CaIrB in Cmce, orthorhombic; r2SCAN; real part ε1 of the complex permittivity for 633 nm light: 1.6; imaginary part of the dielectric function at 633 nm: 11
amorphous Si32.5La6.7O32.2N28.6; r²SCAN+rVV10 (remark: a learned potential made the glass); harmonic phonon specific heat at 100 K: 0.186 J/(g K); harmonic phonon specific heat at 150 K: 0.299 J/(g K); harmonic phonon specific heat at 200 K: 0.397 J/(g K); harmonic phonon specific heat at 250 K: 0.480 J/(g K); harmonic phonon specific heat at 300 K: 0.550 J/(g K); harmonic phonon specific heat at 400 K: 0.654 J/(g K)
Ce₃Ni₂B₂N₃ (101) in I4/mmm, tetragonal, outermost layer half a plane of N, subsurface Ce and Ni; r2SCAN; outward relaxation of surface N atoms relative to the slab center: -0.42 Å
KBS₄O₁₄ in Cc, monoclinic; r2SCAN; stiffness matrix element C44: 6.9 GPa; stiffness matrix element C55: 5.2 GPa; stiffness matrix element C66: 8.7 GPa; stiffness matrix element C15: 0.3 GPa; stiffness matrix element C25: -0.7 GPa; stiffness matrix element C35: 0.0 GPa